Computed values

crystal & space group & functional & average volume per atom [A^3/atom] \\
\hline
lithium magnesium silicide LiMgSi & P$\bar{6}$2m & r²SCAN & 17 \\
Sr2PtGaGe2 & P-6m2 & GGA-PBEsol & 24 \\